First-principles data

DFT-r2SCAN run on thorium nitride chloride (R-3m) finished: density = 6.793 g/cm^3, average nearest-neighbor distance ⟨dNN⟩ = 2.564 angstrom, average distance d_avg from Cl to the 10 nearest atoms = 3.481 angstrom
DFT-r2SCAN run on TiNb2Zn (P4/mmm) (remark: elastically unstable) finished: density = 7.47 g/cm^3
DFT-r2SCAN run on Ti4NbN5 (I4/m) finished: density = 6.04 g/cm^3, ΔE vs. competing phases = 39 meV per atom, E_coh per atom = 6.69 eV/atom, density of states at the Fermi level = 0.35 per eV per atom
r²SCAN+D4 run on Te2SO7 (Pmn2_1) finished: density = 4.76 g/cm^3, ΔE vs. competing phases = 29 meV per atom; vs experimental value: density = 4.61 g/cm³ (calculated from X-ray cell)
DFT-r2SCAN run on WCoGe (Pnma) finished: density = 13.21 g/cm^3, average nearest-neighbor distance ⟨dNN⟩ = 2.396 angstrom, unit cell dimension a = 6.186 angstrom, lattice parameter b = 3.625 angstrom, unit-cell parameter c = 7.071 angstrom, average nearest-neighbor distance at the 8-coordinate W site = 2.684 angstrom
r²SCAN+rVV10 run on Zr0.51Ga0.26W0.23O2.1 glass (remark: a learned potential made the glass) finished: density = 5.629 g/cm^3, modulus of elasticity = 92.230 GPa, average cation CN = 5.684, mean bond length = 2.021 angstrom, formation energy per atom (E_form) = -2.884 eV/atom
r²SCAN+rVV10 run on As0.07Te0.2S0.73 glass (remark: a learned potential made the glass) finished: density = 3.174 g/cm^3, modulus of elasticity = 13.380 GPa, average coordination number = 2.143, mean bond length = 2.292 angstrom, formation energy per atom (E_form) = 0.094 eV/atom
DFT-r2SCAN run on Heusler Ni2MnIn (remark: elastically unstable) finished: density = 8.71 g/cm^3
DFT-r2SCAN run on MgBe3Al4B4 (P-43m), nonmagnetic calculation finished: density = 2.53 g/cm^3, E_coh per atom = 4.32 eV/atom
DFT-r2SCAN run on BaYO(BO3) (P-62m) finished: density = 4.85 g/cm^3, ΔE vs. competing phases = 33 meV per atom, E_coh per atom = 6.69 eV/atom
r²SCAN+rVV10 run on In0.58Zn0.24Ga0.18O1.38 glass (remark: a learned potential made the glass) finished: density = 6.341 g/cm^3, modulus of elasticity = 104.406 GPa, average cation CN = 5.048, mean bond length = 2.075 angstrom, formation energy per atom (E_form) = -1.774 eV/atom
DFT-r2SCAN run on vacancy-ordered double perovskite rubidium hexachloroplatinate (Fm-3m), biaxially strained by -0.5% in the (001) plane finished: density = 3.881 g/cm^3, average nearest-neighbor distance ⟨dNN⟩ = 2.598 angstrom, smallest first-neighbour distance of platinum = 2.335 angstrom, maximum first-shell bond length around platinum = 2.336 angstrom, out-of-plane strain ε⊥ for the (001) orientation = 0.444 %; vs experimental value: unstrained Rb2PtCl6 (cubic, Fm-3m): density = 3.94 g/cm³ (291 K)